Simulation summary

| formula | space group | functional | result |
|---|---|---|---|
| MnInMoF6 | P-31c | HSE06 | theoretical energy band gap 3.88 eV |
| alpha-MnB₂O₄ | - | r2SCAN+U | rigidity modulus 102 GPa; E-modulus 257 GPa; Poisson's ratio 0.26; mass density 4.00 g/cc; bulk modulus −V(∂P/∂V) 169 GPa; universal anisotropy factor A_U 0.33 |
| lanthanum yttrium oxide | P6₃/mmc | PBEsol | lowest q = 0 optical phonon frequency ν_opt (minus sign if imaginary) 67.57 1/cm |
| BaZn₂Ge₂ | I4/mmm | r²SCAN | mean net atomic charge of Ba from Bader analysis 1.23 e; mean net atomic charge of Zn from Bader analysis -0.09 e; mean net atomic charge of Ge from Bader analysis -0.53 e |